Simulation summary

La5YAl6 (Immm) by DFT-r2SCAN => resistivity–mean free path product along the worst axis 41.7 ×10⁻¹⁶ Ω m²
VFeCoRu (Pmmm) by DFT-r2SCAN => resistivity–mean free path product along the worst axis 15.3 ×10⁻¹⁶ Ω m², spin polarisation of the current 32 %
RhPdSn (P6_3/mmc) by DFT-r2SCAN => resistivity–mean free path product along the worst axis 24.9 ×10⁻¹⁶ Ω m²
Sc4Pt2Au (R-3m) by DFT-r2SCAN => resistivity–mean free path product along the worst axis 19.0 ×10⁻¹⁶ Ω m²
LaY5Al6 (Immm) by DFT-r2SCAN => resistivity–mean free path product along the worst axis 27.7 ×10⁻¹⁶ Ω m²
La2RhPd3As4 (P-4m2) by DFT-r2SCAN => resistivity–mean free path product along the worst axis 47.3 ×10⁻¹⁶ Ω m²
Mg3Ag3AuZn2 (P-62m) by DFT-r2SCAN => resistivity–mean free path product along the worst axis 15.7 ×10⁻¹⁶ Ω m²
Nb4Ru5Zn (P4/mmm) by DFT-r2SCAN => resistivity–mean free path product along the worst axis 62.9 ×10⁻¹⁶ Ω m², spin polarisation of the current -2 %
UTeS (Pnma) by DFT-r2SCAN => resistivity–mean free path product along the worst axis 523 ×10⁻¹⁶ Ω m²
Pd4Te (Fdd2) by DFT-r2SCAN => resistivity–mean free path product along the worst axis 18.5 ×10⁻¹⁶ Ω m²
Sr2PdCuIn4 (Amm2) by DFT-r2SCAN => resistivity–mean free path product along the worst axis 22.2 ×10⁻¹⁶ Ω m²
BaAgGaGe2 (I-4m2) by DFT-r2SCAN => resistivity–mean free path product along the worst axis 36.5 ×10⁻¹⁶ Ω m²
Tl5I5Br (C2/m) by r2SCAN+rVV10 => resistivity–mean free path product along the worst axis 238 ×10⁻¹⁶ Ω m²
Y3Mg3PtGe2 (P-62m) by DFT-r2SCAN => resistivity–mean free path product along the worst axis 56.1 ×10⁻¹⁶ Ω m²
La5AuGa4Al15 (I4mm) by DFT-r2SCAN => resistivity–mean free path product along the worst axis 23.6 ×10⁻¹⁶ Ω m²
Zr3Se2 (I4/mmm) by r2SCAN+rVV10 => resistivity–mean free path product along the worst axis 347 ×10⁻¹⁶ Ω m²
Ca2NiIO6 (P21/c) by r2SCAN+U => resistivity–mean free path product along the worst axis 160 ×10⁻¹⁶ Ω m², spin polarisation of the current 21 %
ordered Mg0.5Zn1.5Cu (Cmcm) by DFT-r2SCAN => resistivity–mean free path product along the worst axis 14.2 ×10⁻¹⁶ Ω m²
VRhAu (Cmcm) by DFT-r2SCAN => resistivity–mean free path product along the worst axis 29.1 ×10⁻¹⁶ Ω m²
La6Ir3Te (P2_1/m) by DFT-r2SCAN => resistivity–mean free path product along the worst axis 63.7 ×10⁻¹⁶ Ω m²
ZrNi4Al3 (R-3m) by DFT-r2SCAN => resistivity–mean free path product along the worst axis 12.0 ×10⁻¹⁶ Ω m²
Zr12CuAl3 (P4/mmm) by DFT-r2SCAN => resistivity–mean free path product along the worst axis 16.6 ×10⁻¹⁶ Ω m²
Sc8P3NSe3 (R-3m) by DFT-r2SCAN => resistivity–mean free path product along the worst axis 35.3 ×10⁻¹⁶ Ω m²
ordered SrRuGe0.5Si0.5 (P4mm) by DFT-r2SCAN => resistivity–mean free path product along the worst axis 120 ×10⁻¹⁶ Ω m²
MgPd5As2 (C2/m) by DFT-r2SCAN => resistivity–mean free path product along the worst axis 20.6 ×10⁻¹⁶ Ω m²
BaMgIrZn2 (P4/mmm) by DFT-r2SCAN => resistivity–mean free path product along the worst axis 17.2 ×10⁻¹⁶ Ω m²
RuPdZnGa (Pmmm) by DFT-r2SCAN => resistivity–mean free path product along the worst axis 18.9 ×10⁻¹⁶ Ω m²
CaAu4Si (Cmcm) by DFT-r2SCAN => resistivity–mean free path product along the worst axis 28.4 ×10⁻¹⁶ Ω m²
Sc2RuIn2 (I4/mmm) by DFT-r2SCAN => resistivity–mean free path product along the worst axis 23.0 ×10⁻¹⁶ Ω m²
Tl4N2Br5 (C2/m) by r2SCAN+rVV10 => resistivity–mean free path product along the worst axis 471 ×10⁻¹⁶ Ω m²
Fe2Pd4Pt (Immm) by DFT-r2SCAN => resistivity–mean free path product along the worst axis 48.9 ×10⁻¹⁶ Ω m²
Ba6PtAu2 (P21/c) by DFT-r2SCAN => resistivity–mean free path product along the worst axis 63.9 ×10⁻¹⁶ Ω m²